Computed values

## Cd1 Ge1 N2 (space group I-42d), germanium self-interstitial
r2SCAN with HSE06 band edges results
remark: further charges may be stable
unpaired-spin count for q = +4: 0.00
unpaired-spin count for q = +3: 1
unpaired-spin count for q = +2: 0.00